With DFT (PBEsol), we obtain for B2 RuAl (Pm-3m) (+1.6% biaxial strain in the (110) plane) a density of states within about 0.2 eV of the Fermi energy of 0.796 states/eV per atom, an average vF of 5.534 10⁵ m/s, a strain energy per atom of 8.699 meV atom⁻¹ and an average in-plane stress (tensile positive) of 6.377 GPa.
Calculations on BaTbIO6 (P312) with DFT (r2SCAN) yield an effective hole mass parallel to the ab plane of 3.8 mₑ and a hole effective mass along the c axis of 4.8 mₑ.
Calculations on monoclinic Na₃B₃As₂O₉ (P2₁/c, #14) with r2SCANh yield a volume per atom of 12.1 Å3/atom.
With DFT (r2SCAN), we obtain for ZrRh6Ge4 (P-6m2) an interband ε2 at 3 eV of 16 and an interband ε2 at 5 eV of 10.
With hybrid DFT (HSE06), we obtain for monoclinic Pr₂MgPtO₆ (praseodymium magnesium platinum oxide) (P2₁/c, #14) (remark: 4f levels left out) a calculated bandgap energy of 3.89 eV.
With DFT (r2SCAN), we obtain for orthorhombic HfCoB₄ (hafnium cobalt boride) (Cmmm, #65) (remark: metallic, and in good metals electrons carry most of the heat) a ratio of bulk to shear moduli (K/G) of 1.42, a longitudinal wave speed cL of 7.39 km/s, a shear wave velocity of 4.45 km/s, a vm of 4.92 km/s, a Debye temperature of 716 K and a minimal lattice thermal conductivity (k_min) of 2.2 W/(m K).
Calculations on TiNbC (P-3m1) (P-3m1 order with 25% unlike pairs) with vdW-DF-cx yield a density of states within about 0.4 eV of the Fermi energy of 0.778 states/eV per atom.
Calculations on trigonal Pb₃MgTa₂O₉ (lead magnesium tantalum oxide) (P-3m1, #164) with r2SCAN shifted to the HSE06 gap yield a direct-transition absorption onset at α = 1 × 10⁴ cm⁻¹ of 3.76 eV, a calculated offset of the absorption onset above the band gap of 0.01 eV, a direct-transition absorption onset at α = 10 × 10⁴ cm⁻¹ of 4.54 eV, an absorption coefficient at 589 nm from direct transitions of 0.00 per μm and a η_max of an ideal 0.5 μm thick solar cell (direct transitions only) of 0.4 %.
With r2SCAN+U, we obtain for NiSO4 (Pmn21) a calculated smallest direct gap of 4.09 eV.
Calculations on triclinic Cs₈Cu₁₆V₇MoSe₃₂ (P1, #1) with r2SCAN+rVV10 yield a volume per atom of 25.9 Å3/atom.
With DFT (r2SCAN), we obtain for cubic intermetallic PtMg₃ (Pm-3m, #221) a density of states within about 0.4 eV of the Fermi energy of 0.324 states/eV per atom.
Calculations on monoclinic Mg₅MnSe₆ (magnesium manganese selenide) (C2/m, #12) with DFT (r2SCAN) yield an average Bader charge of Mg of 1.69 e, an average Bader charge of Mn of 1.22 e and an average Bader charge of Se of -1.61 e.